Simulation summary

| compound | symmetry | theory | result |
|---|---|---|---|
| La$_4$SiSb$_2$ | I$\bar{4}$2d, No. 122 | r²SCAN+rVV10 | volume of the unit cell (28 atoms) 874.4 Å³ |
| Si$_2$GeO$_6$ | C2, No. 5 | rigid-ion Morse (force field) | unit cell volume (Z = 2) 247.3 Å³ |
| SrMg$_2$In$_2$N$_4$ | P$\bar{3}$m1, No. 164 | DFT (r2SCAN) | unit-cell volume 132.1 Å³; number of formula units Z 1; volume per atom 14.68 Å³ |
| BaSrC$_4$ | C2, No. 5 | DFT (r2SCAN) | unit cell volume 254.9 Å³; number of atoms in the cell 12 |